Computed values

Crystal, Symmetry, Functional, Remark, Magnetic moment [μB/atom]
CaNi₂Al₃, No. 191, r2SCAN, -, 0.00
LuCr₂O₇, No. 1, r²SCAN+U, the magnetic order is undecided, 0.10
NiAg₇OF, No. 164, r2SCAN, -, 0.00
NbNiIn, F-43m, r²SCAN+rVV10, -, 0.00
ordered Cr₂Se₁.₅S₁.₅, No. 146, r2SCAN, -, 0.00
BaPbGa₂S₆, No. 1, r2SCAN, -, 0.00
La₂MnI, No. 227, PBE, -, 0.65
LiSr2NH2, Pnma, r²SCAN+rVV10, -, 0.00